Calculated properties

| Crystal | Space group | Method | Remark | Result |
|---|---|---|---|---|
| amorphous Cu64La23Al13 | - | r²SCAN | a learned potential made the glass; this method failed its lab check | total thermal conductivity at 300 K 5.46 W/(m K); electronic thermal conductivity at 300 K 5.07 W/(m K); vibrational thermal conductivity at 300 K 0.39 W/(m K) |
| GdRh5 | P6/mmm | r²SCAN | - | colour CIELAB (L*) 85; colour CIELAB (a*) 1; colour CIELAB (b*) 1; colour CIELAB (C*) 1 |
| tetragonal InIr4La2As3 | P-4m2 | r²SCAN | - | mean Bader basin volume (La) 20.2 Å³; mean Bader basin volume (Ir) 21.3 Å³; mean Bader basin volume (In) 16.8 Å³; mean Bader basin volume (As) 17.0 Å³ |
| orthorhombic Co4ZrSc2Ge4 | Immm | r²SCAN | - | electrons per atom (filled shells, Ge 4s) 1.4; band centre from the Fermi level (filled shells, Ge 4s) -9.39 eV; electrons per atom (filled shells, Ge 4p) 3.2; band centre from the Fermi level (filled shells, Ge 4p) -3.46 eV |